{"compound": "Mn₃Co₃Ga₂ (0 0 1)", "space_group": "Pmmm, #47", "method": "RPBE", "adsorption energy of O by RPBE [eV]": -0.861}
{"compound": "Tm₃Pd₂Hg₃ (11-21)", "space_group": "P-62m, #189", "method": "RPBE", "adsorption energy of O by RPBE [eV]": -2.02, "adsorption energy of OH by RPBE [eV]": -1.66, "adsorption energy of O less that of OH by RPBE [eV]": -0.36}